DFT results

CsS2O6F (space group No. 1) by HSE06 hybrid DFT → calculated band gap 6.90 eV
K2Dy3O(BO3)3 (space group No. 8) by r2SCAN meta-GGA → density 5.35 g/cm³, energy above competing phases 76 meV/atom